Calculated properties

a learned potential, on slabs that it relaxed and DFT didn't run on Sc2PdSn in Fm-3m, No. 225 finished: area-weighted surface energy of the Wulff shape (MLIP-relaxed slabs, no DFT relaxation) = 1.18 J m⁻², area fraction of the dominant facet family in the Wulff shape (MLIP-relaxed slabs, no DFT relaxation) = 95 %, flatness of the equilibrium crystal shape from slabs relaxed with a machine-learning potential rather than DFT = 1, Wulff shape elongation (MLIP-relaxed slabs, no DFT relaxation) = 1, sphericity Ψ of the Wulff construction from slabs optimized with a machine-learned interatomic potential and not with DFT = 0.91